DFT results

crystal & symmetry & functional & NN Al–O separation [Å] & NN Fe–O separation [Å] \\
\hline
Fe2AlO4 spinel & Fd-3m & r2SCAN meta-GGA & 1.79 & 2.07 \\